Simulation summary

| compound | symmetry | system | theory | remark | result |
|---|---|---|---|---|---|
| SrTiSiO5 | C2/c, #15 | Al_Ti, growth conditions giving the lowest defect formation energy | r2SCAN with HSE06 band edges | - | formation energy E_f of the defect with charge 0 for a Fermi level at the top of the valence band 1.62 eV; formation energy E_f of the defect with charge -1 for a Fermi level at the top of the valence band 2.77 eV |
| Rb2Mg5As4 | Cmcm, #63 | V_Rb, growth conditions giving the lowest defect formation energy | r2SCAN+rVV10 with HSE06 band edges | further charges may be stable | formation energy E_f of the defect with charge 0 for a Fermi level at the top of the valence band 1.40 eV; formation energy E_f of the defect with charge -1 for a Fermi level at the top of the valence band 1.67 eV |
| Sr4Nb2O9 | P63/m, #176 | La_Sr, Wyckoff position 2b at (0, 0, 0), most favourable chemical potential limit for the defect | r2SCAN with HSE06 band edges | further charges may be stable | formation energy E_f of the defect with charge +1 for a Fermi level at the top of the valence band -3.93 eV; formation energy E_f of the defect with charge 0 for a Fermi level at the top of the valence band 0.38 eV |
| polar orthorhombic zirconium dioxide | - | Mg_Zr, growth conditions giving the lowest defect formation energy | r2SCAN with HSE06 band edges | further charges may be stable | formation energy E_f of the defect with charge 0 for a Fermi level at the top of the valence band 3.02 eV; formation energy E_f of the defect with charge -1 for a Fermi level at the top of the valence band 4.46 eV; formation energy E_f of the defect with charge -2 for a Fermi level at the top of the valence band 5.59 eV |